DFT results

| formula | symmetry | theory | r2SCAN wavenumber of the lowest Γ-point optical phonon (negative when imaginary) [cm⁻¹] | max. phonon frequency at q = 0 (r2SCAN, without NAC) [cm⁻¹] | lowest cell-doubling phonon frequency (r2SCAN, negative if imaginary) [cm⁻¹] | largest-magnitude imaginary frequency in the r2SCAN phonon spectrum (shown as negative, 0 if none) [cm⁻¹] | r²SCAN maximum phonon frequency ω_max [cm⁻¹] | ⟨ω_ph⟩ (r2SCAN) [cm⁻¹] |
|---|---|---|---|---|---|---|---|---|
| LuRhO3 perovskite | - | r2SCAN, harmonic | 12 | 617 | 33 | 0 | 670 | 347 |
| FeCuAl | P4/nmm | r2SCAN, harmonic | 134 | 315 | 46 | 0 | 349 | 215 |